Crystal	Space group	Theory	Result
Zr2PdH2	I4/mmm	r2SCAN	volume of the unit cell (10 atoms) 129.2 Å³
Tl2CaThSe4	P2/m	r²SCAN+rVV10	unit-cell volume 241.4 Å³; number of formula units Z 1
RbTa(BO3)2	R-3m	r2SCAN	cell volume V (hexagonal axes) 394.8 Å³; number of atoms in the cell 30
Hf3TiIr2Al16	I4mm	PET-OMat-S (machine-learned potential)	conventional cell volume (44 atoms) 745.3 Å³
rock-salt quicklime	-	r2SCAN	conventional cell volume 110.0 Å³; number of formula units Z 4; volume per atom 13.75 Å³
full-Heusler TaRu2Al	-	optB88-vdW	cell volume V 236.3 Å³; number of atoms in the cell 16
tetragonal Hf3Sb2	No. 139	r2SCAN	unit cell volume (Z = 2) 229.3 Å³; volume per atom 22.93 Å³
monoclinic Sc4GeSe3	No. 12	r2SCAN	unit cell volume (Z = 2) 329.9 Å³
Ba4Ru3O10	Cmce	optB86b-vdW	conventional cell volume (68 atoms) 994.2 Å³
trigonal BaTiP2O8	No. 164	MACE-MPA-0 (machine-learned potential)	cell volume (Z = 1) 176.4 Å³
BaCaLa2Ir	P4/mmm	r2SCAN	cell volume V 192.9 Å³; number of formula units Z 1
orthorhombic Na2Ca3AgSb3	No. 38	HSE06	unit cell volume 495.9 Å³; number of formula units Z 2
rhombohedral MgRuAs2	No. 160	PET-OMAD-S (machine-learned potential)	unit cell volume (hexagonal axes, Z = 3) 273.1 Å³
cubic Ba2MgSeO6	No. 225	revTPSS	cell volume (40 atoms) 507.6 Å³
triclinic Cs2Hg3Zr2S8	No. 2	HSE06	cell volume V (Z = 1) 470.8 Å³; volume per atom 31.39 Å³
TaMoNiPt	Pmmm	LDA	volume of the unit cell (Z = 1) 56.62 Å³
Cs2SrSnGeSe4	Cm	r2SCAN	unit cell volume (18 atoms) 614.0 Å³
K3RhClF5	Cm	r2SCAN	unit cell volume (20 atoms) 422.0 Å³
orthorhombic Y3MgC3	No. 51	r²SCAN+rVV10	unit cell volume (14 atoms) 266.7 Å³; volume per atom 19.05 Å³
monoclinic Li3TlCl6	No. 12	r2SCAN	unit cell volume (Z = 2) 433.8 Å³
tetragonal CeTiGe	No. 129	PBEsol	volume of the conventional unit cell (6 atoms) 123.9 Å³
Cs3CuF6	P-1	HSE06	unit cell volume (Z = 1) 209.0 Å³; volume per atom 20.90 Å³
rhombohedral KNa2UF6	No. 146	r²SCAN+U	unit cell volume (hexagonal axes, 30 atoms) 486.0 Å³
CsNbO3	R3m	SevenNet-l3i5 (machine-learned potential)	conventional cell volume (hexagonal axes, 15 atoms) 237.5 Å³; volume per atom 15.83 Å³